Q: What does HSE06 + spin-orbit coupling give for p-type transport in Sr₄OF₆ in No. 137 (remark: The holes are so heavy that they may hop rather than move in bands, which the calculation assumes)?
A: The thermoelectric power at 900 K and a carrier density of 1e+18 cm⁻³ is 886 μV K⁻¹, the thermoelectric power at 900 K and a carrier density of 1e+19 cm⁻³ is 687 μV K⁻¹, the thermoelectric power at 900 K and a carrier density of 1e+20 cm⁻³ is 489 μV K⁻¹ and the thermoelectric power at 900 K and a carrier density of 1e+21 cm⁻³ is 288 μV K⁻¹.

Task: estimate the r2SCAN+rVV10 result for Cs₂KGeBr₅ in No. 36.
Answer: formation energy relative to the convex hull 41 meV per atom, cohesive energy 3.09 eV atom⁻¹ and theoretical density 3.90 g/cc

Task: estimate the revPBE result for hexagonal FeGe.
Answer: formation energy per atom -0.10 eV atom⁻¹

Q: What does HSE06 give for PdPtFeTe6 in P312?
A: The magnetic moment per atom is 0.00 μB per atom.